| Crystal | Space group | Theory | Result |
|---|---|---|---|
| CsRb2PuCl8 | P2/m | r²SCAN+rVV10 shifted to the HSE06 gap | refractive index at 589 nm (along a) 1.63; refractive index at 589 nm (along b) 1.66; refractive index at 589 nm (perpendicular to the ab plane) 1.85 |
| CsMgZn3P3 | Pmm2 | r²SCAN shifted to the HSE06 gap | refractive index at 589 nm (along a) 3.14; refractive index at 589 nm (along b) 3.20; refractive index at 589 nm (along c) 3.03 |
| Cd2Mn3O8 | C2/m | r²SCAN+U shifted to the HSE06 gap | refractive index at 589 nm (nearly perpendicular to the bc plane) 2.36; refractive index at 589 nm (along b) 2.52; refractive index at 589 nm (at 6° from c) 2.53 |
| NaNi(SO4)F·2H2O | P2_1/m | r²SCAN+U shifted to the HSE06 gap | refractive index at 589 nm (at 36° from a) 1.56; refractive index at 589 nm (along b) 1.57; refractive index at 589 nm (at 12° from c) 1.58 |
| KLiRuCl6 | P-31c | r²SCAN+rVV10 shifted to the HSE06 gap | refractive index at 589 nm (across c) 1.34; refractive index at 589 nm (along c) 1.64 |
| Rb3Tl3CaCl8 | R-3m | r²SCAN+rVV10 shifted to the HSE06 gap | refractive index at 589 nm (across c) 1.76; refractive index at 589 nm (along c) 1.74 |
| BaPb3Te4 | Cmmm | r²SCAN+rVV10 shifted to the HSE06 gap | refractive index at 589 nm (along a) 5.96; refractive index at 589 nm (along b) 5.82; refractive index at 589 nm (along c) 6.01 |
| Na2Pb(CO3)2 | R-3 | r²SCAN shifted to the HSE06 gap | refractive index at 589 nm (across c) 1.82; refractive index at 589 nm (along c) 1.66 |
| MgSbS2I | C2/m | r²SCAN+rVV10 shifted to the HSE06 gap | refractive index at 589 nm (at 37° from c) 2.76; refractive index at 589 nm (along b) 3.16; refractive index at 589 nm (at 40° from a) 3.32 |
| Li4ZnSeO6 | C2 | r²SCAN shifted to the HSE06 gap | refractive index at 589 nm (perpendicular to the ab plane) 1.82; refractive index at 589 nm (along a) 1.84; refractive index at 589 nm (along b) 1.84 |
| Na4Cr3NpS8 | R-3m | r²SCAN shifted to the HSE06 gap | refractive index at 589 nm (across c) 1.57; refractive index at 589 nm (along c) 2.54 |
| (H3O)UO2(HSeO3)(SeO4) | P21/c | r²SCAN+rVV10 shifted to the HSE06 gap | refractive index at 589 nm (at 48° from c) 1.73; refractive index at 589 nm (at 17° from a) 1.80; refractive index at 589 nm (along b) 1.81 |
| CsRb4P4 | C2/m | r²SCAN+rVV10 shifted to the HSE06 gap | refractive index at 589 nm (perpendicular to the ab plane) 2.04; refractive index at 589 nm (nearly perpendicular to the ac plane) 2.13; refractive index at 589 nm (at 5° from a) 2.39 |
| C15H14O7 | P2_1 | r²SCAN+rVV10 shifted to the HSE06 gap | refractive index at 589 nm (nearly perpendicular to the bc plane) 1.66; refractive index at 589 nm (at 9° from c) 1.67; refractive index at 589 nm (along b) 1.72 |
| Cs2Li2SiO4 | P-1 | r²SCAN shifted to the HSE06 gap | refractive index at 589 nm (at 48° from c) 1.69; refractive index at 589 nm (at 38° from b) 1.71; refractive index at 589 nm (at 11° from a) 1.71 |
| Li2GaBS4 | I-4 | r²SCAN shifted to the HSE06 gap | refractive index at 589 nm (across c) 2.29; refractive index at 589 nm (along c) 2.30 |
| Cu3InTiSe4 | P2_1/m | r²SCAN shifted to the HSE06 gap | refractive index at 589 nm (nearly perpendicular to the ab plane) 3.35; refractive index at 589 nm (along b) 3.38; refractive index at 589 nm (at 3° from a) 3.73 |
| LuTiO3Cl | C2/m | r²SCAN shifted to the HSE06 gap | refractive index at 589 nm (at 43° from c) 2.06; refractive index at 589 nm (along b) 2.08; refractive index at 589 nm (at 26° from a) 2.12 |
| Li2MnSiS4 | I-4 | r²SCAN shifted to the HSE06 gap | refractive index at 589 nm (across c) 2.12; refractive index at 589 nm (along c) 2.15 |
| LiSrC3O3N3 | C2/c | r²SCAN shifted to the HSE06 gap | refractive index at 589 nm (at 8° from c) 1.56; refractive index at 589 nm (along b) 1.93; refractive index at 589 nm (nearly perpendicular to the bc plane) 1.94 |
| Ba5InSe6 | C2/m | r²SCAN+rVV10 shifted to the HSE06 gap | refractive index at 589 nm (at 24° from a) 2.45; refractive index at 589 nm (along b) 2.62; refractive index at 589 nm (at 44° from c) 2.63 |
| α-Bi(SeO3)Cl | - | r²SCAN shifted to the HSE06 gap with spin–orbit coupling | refractive index at 589 nm (along a) 2.09; refractive index at 589 nm (along b) 2.22; refractive index at 589 nm (along c) 2.12 |
| C11H7ClFN3O | Cc | r²SCAN+rVV10 shifted to the HSE06 gap | refractive index at 589 nm (along b) 1.69; refractive index at 589 nm (at 43° from a) 1.92; refractive index at 589 nm (at 32° from c) 2.10 |
| Ba2CaPbSe4 | P2/m | r²SCAN+rVV10 shifted to the HSE06 gap | refractive index at 589 nm (nearly perpendicular to the bc plane) 2.67; refractive index at 589 nm (at 10° from c) 2.73; refractive index at 589 nm (along b) 2.73 |